{"formula": "W2Zn", "sg": "Cmme", "xc": "OFR2", "magnetic moment [μB/atom]": 0.00}